{"formula": "Ni3NbO6", "sg": "P21/c", "xc": "r2SCAN+U", "conventional cell volume [Å³]": 423.2, "number of formula units Z": 4}
{"formula": "SnGe", "sg": "P63mc", "xc": "r²SCAN", "conventional cell volume [Å³]": 115.0, "number of formula units Z": 2}
{"formula": "TlCu7O4", "sg": "P2/m", "xc": "r²SCAN", "volume of the conventional unit cell [Å³]": 173.6, "number of atoms in the cell": 12, "volume per atom [Å³]": 14.47}
{"formula": "TiTa4N5", "sg": "P-62m", "xc": "r²SCAN", "unit cell volume (30 atoms) [Å³]": 336.6}
{"formula": "stannite-type Cu2ZnGeTe4", "xc": "PET-OMAD-S (machine-learned potential)", "unit cell volume (Z = 2) [Å³]": 428.5}
{"formula": "LaLuFe2O6", "sg": "R32", "xc": "PBEsol", "cell volume (hexagonal axes, 30 atoms) [Å³]": 322.3, "volume per atom [Å³]": 10.74}
{"formula": "AgLiCl2", "sg": "R-3m", "xc": "MACE-MPA-0 (machine-learned potential)", "volume of the unit cell (hexagonal axes, 12 atoms) [Å³]": 236.1, "volume per atom [Å³]": 19.68}
{"formula": "MoPt2Si3", "sg": "Pmc21", "xc": "PET-OMat-S (machine-learned potential)", "cell volume V (12 atoms) [Å³]": 179.9}
{"formula": "La2LuAlO6", "sg": "P-6m2", "xc": "r²SCAN", "unit cell volume (10 atoms) [Å³]": 148.9}
{"formula": "Sr2O(CN2)", "sg": "Ibam", "xc": "r²SCAN", "cell volume V (24 atoms) [Å³]": 392.4}
{"formula": "MoIr", "sg": "P-3m1", "xc": "PBEsol", "unit cell volume [Å³]": 118.6, "number of formula units Z": 4}
{"formula": "LaRhNiP2", "sg": "I-4m2", "xc": "HSE06", "unit cell volume [Å³]": 158.9, "number of atoms in the cell": 10, "volume per atom [Å³]": 15.89}